First-principles data

When Y₄ZrCu [P4/mmm, tetragonal] (lattice parameters set to Sc₄ZrCu values) is calculated with LDA, the DOS within ~0.2 eV of EF is 0.993 states/eV per atom.
When orthorhombic VIr (-0.5% uniaxial deformation along [100]) is calculated with revTPSS (remark: doubtful: the average over energy may be far from the value at the Fermi level itself, and can even change the other way), the DOS within ~0.2 eV of EF is 0.602 states/eV per atom.
We ran HSE06 on the (010) surface of CuFe2S3 [Pnma] (4.8 Å film) (remark: doubtful) and found that its surface electron affinity χ is 5.04 eV.
We ran r²SCAN on the 193Ir Mössbauer spectrum of Zr₂IrGe₂ [C2/m, monoclinic] and found that its Ir isomer shift relative to Ir metal is 0.69 mm/s.
When O vacancy in LuBiO3 [Pnma] (site 8d at 0.18 0.56 0.67) is calculated with DD-RSH-CAM (remark: further charges may be stable), the (+2/0) level relative to the valence band maximum is 2.53 eV and the (+2/0) level's depth below the conduction band minimum is 1.97 eV.
We ran phonons at Γ and the response to a field (r²SCAN) on MgZn₂P₂ [P3̄m1, trigonal] (temperature: 600, bands: hse06, carriers: electrons, doping: 19) and found that its εs (AMSET input) is 25.5 and its effective polar optical phonon energy is 39 meV.
We ran r²SCAN+SOC on electrons as charge carriers in TaSbO₅ [C2/c, monoclinic] and found that its thermoelectric power at 900 K and a carrier density of 1e+18 cm⁻³ is -673 μV/K, its thermoelectric power at 900 K and a carrier density of 1e+19 cm⁻³ is -475 μV/K, its thermoelectric power at 900 K and a carrier density of 1e+20 cm⁻³ is -282 μV/K and its thermoelectric power at 900 K and a carrier density of 1e+21 cm⁻³ is -120 μV/K.
When Ba3Mg [Cmcm] is calculated with r²SCAN, the average QTAIM charge of Ba is 0.53 e and the average QTAIM charge of Mg is -1.54 e.
We ran r²SCAN on Hf₃Ru₄Sn [Pmmm, orthorhombic] and found that its electric field gradient Vzz at Sn is 9.24 ×10²¹ V/m² and its Sn-site field-gradient asymmetry parameter is 0.39.
When Tl2HgCl8 [C2/m] is calculated with r²SCAN+rVV10, the magnetic moment is 0.00 μB per atom.
When Ti₂GeC [R3̄m, rhombohedral] is calculated with r²SCAN, the formation energy from the elements is -0.81 eV per atom.
When SrMgTi2N4 [P4mm] is calculated with PET-OMat-S (machine-learned potential) (remark: without LO-TO splitting), the top zone-centre optical mode is 833 cm⁻¹.
When Ba3Ag9Au2 [Immm] is calculated with r²SCAN, the hyperbolic bandwidth is 0.00 eV and the average interband contribution to Im(ε) in the 800–2500 nm range is 34.
When Pd4SiP [Pnma] is calculated with r²SCAN, the calculated electronic band gap is 0.00 eV.
When C₃H₇CoNO₇ [P2₁2₁2₁, orthorhombic] is calculated with r²SCAN+U+rVV10, the energy above hull (E_hull) is 222 meV per atom and the ρ is 2.01 g/cc.
We ran r²SCAN on Pt₅Se₄ [I4/m, tetragonal] and found that its spin polarization of the current (negative for minority spin) is 0.00 %, its minimum plasma frequency over all directions is 2.12 eV, its largest plasma energy ħω_p along any direction is 4.98 eV, its ρλ product is 18.8 10⁻¹⁶ Ω m², its ρ0λ along the optimal transport axis is 9.1 10⁻¹⁶ Ω m² and its worst-axis ρλ product is 39.7 10⁻¹⁶ Ω m².
We ran r²SCAN+rVV10 on Na₄La₃CeSe₈ [R3̄m, rhombohedral] and found that its ΔE to next VB (same spin) is 1.47 eV and its magnitude of the VBM offset between spin channels is 1.46 eV.
When La₉Ni₅O₁₉ [Fmm2, orthorhombic] is calculated with r²SCAN+U, the C11 is 211 GPa, the C12 is 92.0 GPa, the C13 is 86.5 GPa, the C22 is 208 GPa, the C23 is 105 GPa and the C33 is 200 GPa.
When KCrV₂O₇ [P2/c, monoclinic] (temperature: 300 K) is calculated with r²SCAN+U, the lattice contribution to the thermal conductivity parallel to a is 1.3 W m⁻¹ K⁻¹, the phonon thermal conductivity along b is 4.7 W m⁻¹ K⁻¹ and the lattice thermal conductivity along the c axis is 6.0 W m⁻¹ K⁻¹.
When MgFeTi(PO4)3 [R3c] is calculated with r²SCAN+U, the me* (DOS) is 15 m0, the effective conduction band density of states (300 K) is 1.4e+21 cm^-3, the energy offset of the next same-spin conduction band is 0.07 eV, the hole mass is 2.7 m0, the density of states effective mass of holes is 3.3 m0 and the valence band effective density of states Nv at room temperature is 1.5e+20 cm^-3.
When Al₅BiSb₄ [R3m, rhombohedral] is calculated with HSE06+D3, the magnetic moment is 0.00 μB per atom.
We ran r²SCAN shifted to the HSE06 gap on AlSnO₃ [P3̄1m, trigonal] and found that its ordinary refractive index at 589 nm is 1.87 and its RI at 589 nm (along c) is 2.08.
We ran r²SCAN on InAlN2 [Pna21] (at 300 K) and found that its median heat-carrier MFP is 600 nm, its median speed of heat-carrying phonons is 3.7 km s⁻¹ and its median τ of heat-carrying phonons is 150 ps.
When VWP₂ [P3̄m1, trigonal] is calculated with r²SCAN, the ρ × λ (worst axis) is 16.8 ×10⁻¹⁶ Ω m².
When a (100)-oriented ordered HgSe₀.₅Te₀.₅ surface [P4̄m2, tetragonal] (thickness t = 6.7 Å) is calculated with HISS+SOC, the calculated electronic band gap is 1.40 eV.
When Rb6ICl5 [C2/m] is calculated with HSE06, the calculated electronic band gap is 5.46 eV.
When Rb4OTe [Cmcm] is calculated with r²SCAN+rVV10 shifted to the HSE06 gap, the RI (long-wavelength limit) is 1.90, the electronic contribution to the dielectric constant is 3.61, the index of refraction at 589 nm is 2.03, the double refraction at long wavelengths is 0.064, the birefringence Δn at 589 nm is 0.108 and the E_onset (direct absorption, α = 1/μm) is 2.36 eV.
We ran PBEsol on Cd₂Zn₂S₃Se [Pm, monoclinic] and found that its softest optical mode frequency at q = 0 (negative if unstable) is 44.53 cm⁻¹.
We ran r²SCAN with HSE06 band edges on Fe(Y) in YSO [P2₁/c, monoclinic] (Wyckoff 4e, fractional coordinates (0.03, 0.13, 0.23), defect formation energy minimized over allowed chemical potentials) and found that its formation energy at the VBM for charge state -1 is 4.50 eV and its formation energy at the VBM for charge state -2 is 10.03 eV.
When NpNi₄Hg [F4̄3m, cubic] is calculated with r²SCAN, the ħω_p is 1.78 eV, the Fermi velocity vF (rms) is 1.93 ×10⁵ m/s and the ρ·λ is 32.2 ×10⁻¹⁶ Ω m².
When CsZnScTe2Se [Cmcm] is calculated with r²SCAN+rVV10, the energy above hull (E_hull) is 16 meV per atom, the cohesive energy of the solid is 3.71 eV per atom, the ρ is 5.16 g/cc and the formation energy per atom including spin-orbit coupling is -1.307 eV per atom.
When ordered Mo₀.₇₅W₀.₂₅Te₂ [Imm2, orthorhombic] (-1.6% uniaxial deformation along [100]) is calculated with rev-vdW-DF2, the volume is 25.1 Å³/atom.